Crystal & Theory & Remark & Result \\
\hline
I4/mmm Bi2O2Se(112) on I41/a SrAu2O4(101) & r²SCAN+rVV10 & - & work of separation 1.71 J/m²; shortest distance across 2.10 Å; interface dipole 0.33 eV \\
face-centered cubic Au (111) grown on monoclinic Bi$_2$Se$_3$O$_{10}$ (110) & r²SCAN+rVV10 & this method failed a lab check: work of separation & work of separation 0.38 J/m² \\
rhombohedral CuAlO$_2$ (01$\bar{1}$2) grown on α-CaF$_2$ (110) & r²SCAN+rVV10 & - & work of separation 0.709 J/m²; shortest distance across 1.90 Å; interface dipole 2.03 eV \\
cubic NiAl (110) grown on tetragonal Sr$_4$As$_2$O (101), lattice match 3 & r²SCAN+rVV10 & this method failed a lab check: work of separation & work of separation 1.21 J/m² \\
α-GaF$_3$ (10$\bar{1}$4) grown on trigonal Te (10$\bar{1}$0) & r²SCAN+rVV10 & - & work of separation 0.31 J/m²; shortest distance across 2.82 Å; interface dipole 2.09 eV \\
monoclinic NdPO$_4$ (011) grown on orthorhombic CsS (011) & r²SCAN+rVV10 & - & work of separation 0.53 J/m²; shortest distance across 2.90 Å; interface dipole 1.19 eV \\
K(110) on CaF2(111) (fluorite structure) & r²SCAN+rVV10 & this method failed a lab check: a work of adhesion's change between two substrates & work of separation 0.16 J/m²; work of adhesion (at most twice the metal's surface energy) 0.16 J/m²; contact angle 77 degrees \\
t-HfO$_2$ (100) grown on pyrochlore Lu$_2$Sn$_2$O$_7$ (110) & r²SCAN+rVV10 & - & work of separation 2.05 J/m²; shortest distance across 2.02 Å; interface dipole -0.122 eV \\
cubic V$_3$Si (110) grown on body-centered cubic Ta (110) & r²SCAN+rVV10 & - & work of separation 5.17 J/m²; shortest distance across 2.56 Å; contact potential -1.08 eV \\
cubic Laves phase YRh$_2$ (110) grown on body-centered cubic Mo (110) & r²SCAN+rVV10 & - & work of separation 4.52 J/m²; shortest distance across 2.39 Å; contact potential -0.491 eV \\
monoclinic Ni$_3$Sn$_4$ (001) grown on 3C-Ag (100) & r²SCAN+rVV10 & - & work of separation 2.12 J/m²; shortest distance across 2.76 Å; contact potential 0.0600 eV \\
Au (001)/BaWO$_4$ (001) & r²SCAN+rVV10 & this method failed a lab check: a work of adhesion's change between two substrates & work of separation 0.51 J/m²; work of adhesion (at most twice the metal's surface energy) 0.51 J/m²; contact angle 129 degrees \\
hexagonal YSi$_2$ (10$\bar{1}$0) grown on tetragonal CaHI (001) & r²SCAN+rVV10 & this method failed a lab check: work of separation & work of separation 0.35 J/m² \\
Ir (111)/SnO$_2$ (100) & r²SCAN+rVV10 & this method failed a lab check: a work of adhesion's change between two substrates & work of separation 1.62 J/m²; work of adhesion (at most twice the metal's surface energy) 1.62 J/m²; contact angle 116 degrees \\
face-centered cubic Rh (111) grown on tetragonal WB (001) & r²SCAN+rVV10 & - & work of separation 5.47 J/m²; shortest distance across 2.14 Å; contact potential 0.64 eV \\
P4/nmm BiOF(001) on R-3 BaSnF6(10-10) & r²SCAN+rVV10 & - & work of separation 0.37 J/m²; shortest distance across 2.50 Å; interface dipole -0.30 eV \\
rhombohedral PdCoO$_2$ (01$\bar{1}$2) grown on cubic NbRuSb (110) & r²SCAN+rVV10 & this method failed a lab check: work of separation & work of separation 2.85 J/m² \\
Fm-3m PbSe(100) on F-43m ZnTe(100), fit 2 & r²SCAN+rVV10 & - & work of separation 0.61 J/m²; shortest distance across 2.49 Å; interface dipole -0.69 eV \\
monoclinic HfS$_3$ (001) grown on rhombohedral NaYS$_2$ (0001) & r²SCAN+rVV10 & - & work of separation 0.31 J/m²; shortest distance across 2.88 Å; interface dipole 1.32 eV \\
Sn(100) on Mo-ended Mo2B(001) (CuAl2 structure) & r²SCAN+rVV10 & - & work of separation 3.25 J/m²; work of adhesion (at most twice the metal's surface energy) 1.19 J/m²; contact angle 0 degrees; spacing 2.25 Å \\
cubic ScPtSb (110) grown on orthorhombic InS (010), lattice match 2 & r²SCAN+rVV10 & - & work of separation 1.34 J/m²; shortest distance across 2.50 Å; interface dipole -1.45 eV \\
orthorhombic HfTe$_5$ (010) grown on face-centered cubic Au (111) & r²SCAN+rVV10 & - & work of separation 0.527 J/m²; shortest distance across 2.79 Å; contact potential -0.914 eV \\
tetragonal MoO$_2$ (101) grown on hexagonal InGaO$_3$ (0001) & r²SCAN+rVV10 & this method failed a lab check: work of separation & work of separation 1.74 J/m² \\
cubic LaSe (100) grown on monoclinic Ag$_2$SiS$_3$ (001) & r²SCAN+rVV10 & this method failed a lab check: work of separation & work of separation 1.05 J/m² \\